Computed values

Q: What does r2SCAN with HSE06 band edges give for C at the O position (C$_{O}$) in triclinic Ga$_3$ZnON$_3$ [P1] (site 1a: 0.16 0.83 0.45) (remark: further charges may be stable)?
A: The ε(−/2−) − E$_v$ is 2.06 eV and the E$_c$ − ε(−/2−) is 0.55 eV.

Q: What does HSE06 give for Al at the Ge position (Al$_{Ge}$) in ilmenite-type zinc metagermanate [R$\bar{3}$] (remark: further charges may be stable)?
A: The ε(0/−) − E$_v$ is 0.67 eV and the E$_c$ − ε(0/−) is 3.75 eV.

Q: What does HSE06 give for Al at the Be position (Al$_{Be}$) in orthorhombic BeCdSe$_2$ [Pna2$_1$]?
A: The ε(+/0) − E$_v$ is 2.78 eV and the E$_c$ − ε(+/0) is 0.03 eV.

Task: estimate the r2SCAN with HSE06 band edges result for a native Ge interstitial (Ge$_{i}$) in α-quartz germania (remark: further charges may be stable).
Answer: ε(2+/0) − E$_v$ 3.77 eV and E$_c$ − ε(2+/0) 1.70 eV

Q: What does HSE06 give for the W vacancy (V$_{W}$) in hexagonal W$_8$Sn$_5$O$_{22}$ [P6$_3$/m] (12i Wyckoff site with reduced coordinates (0.06, 0.22, 0.56)) (remark: further charges may be stable)?
A: The ε(4+/2+) − E$_v$ is 0.33 eV, the E$_c$ − ε(4+/2+) is 2.03 eV, the ε(2+/0) − E$_v$ is 0.72 eV, the E$_c$ − ε(2+/0) is 1.63 eV, the ε(0/−) − E$_v$ is 1.18 eV and the E$_c$ − ε(0/−) is 1.17 eV.

Q: What does HSE06 give for Co at the Zn position (Co$_{Zn}$) in triclinic TaZnO$_3$F [P$\bar{1}$]?
A: The ε(−/2−) − E$_v$ is 5.94 eV and the E$_c$ − ε(−/2−) is 0.03 eV.

Q: What does r2SCAN with HSE06 band edges give for Cl at the O position (Cl$_{O}$) in rutile titanium dioxide [P4$_2$/mnm] (remark: further charges may be stable)?
A: The ε(+/0) − E$_v$ is 3.29 eV and the E$_c$ − ε(+/0) is 0.09 eV.

Task: estimate the r2SCAN with HSE06 band edges result for F at the O position (F$_{O}$) in rhombohedral WY$_6$O$_{12}$ [R$\bar{3}$] (18f site at (0.03, 0.22, 0.4)).
Answer: ε(+/0) − E$_v$ 3.73 eV and E$_c$ − ε(+/0) 0.80 eV

Q: What does HSE06 give for the In vacancy (V$_{In}$) in orthorhombic In$_2$Sr$_3$P$_4$ [Pnnm]?
A: The ε(2+/+) − E$_v$ is 0.12 eV and the E$_c$ − ε(2+/+) is 1.21 eV.

Task: estimate the DD-RSH-CAM result for interstitial Li in CsLiSO4 [Pnma] (remark: further charges may be stable; The perfect crystal gains by a distortion that a defect or a carrier set off in another calculation, so it is probably unstable at 0 K, and these numbers are for the undistorted form).
Answer: ε(+/0) − E$_v$ 9.02 eV and E$_c$ − ε(+/0) 1.20 eV

Q: What does PBE0 give for the Zr vacancy (V$_{Zr}$) in ordered Hf$_{0.5}$Zr$_{0.5}$O$_2$ [Pc] (chemically ordered alloy) (remark: v_Zr can rearrange into a lower defect)?
A: The ε(2−/4−) − E$_v$ is 2.32 eV.

Task: estimate the r2SCAN with HSE06 band edges result for N on Se's site in Cu3Ga3SiSe8 [P-4] (site 4h at 0.25 0.25 0.39) (remark: further charges may be stable).
Answer: ε(0/−) − E$_v$ 0.38 eV and E$_c$ − ε(0/−) 1.60 eV

Q: What does r2SCAN give for N on O's site next to interstitial H in wurtzite ZnO [P63mc]?
A: The ε(+/0) − E$_v$ is -0.18 eV.

Task: estimate the HSE06 result for O vacancy in Y2MoO3(SeO3)3 [P-1] (site 2i at 0.04 0.19 0.39) (remark: further charges may be stable).
Answer: ε(2+/+) − E$_v$ 1.85 eV, E$_c$ − ε(2+/+) 2.34 eV, ε(+/0) − E$_v$ 2.16 eV and E$_c$ − ε(+/0) 2.03 eV

Q: What does HSE06 give for a H interstitial defect (H$_{i}$) in tetragonal ZnAg$_2$SiTe$_4$ [I$\bar{4}$]?
A: The ε(+/−) − E$_v$ is 0.63 eV and the E$_c$ − ε(+/−) is 0.93 eV.

Q: What does DD-RSH-CAM give for Al at the Zn position (Al$_{Zn}$) in kesterite ZnAg$_2$GeS$_4$ (remark: further charges may be stable)?
A: The ε(+/0) − E$_v$ is 2.65 eV and the E$_c$ − ε(+/0) is 0.03 eV.